DFT results

compound & space group & method & result \\
\hline
cubic Sc$_2$O$_3$ & - & MACE-MPA-0 (machine-learned potential) & unit-cell volume (80 atoms) 975.1 Å³; volume per atom 12.19 Å³ \\
SmGaO$_3$ & No. 62 & r2SCAN+rVV10 & unit-cell volume 226.2 Å³; number of formula units Z 4 \\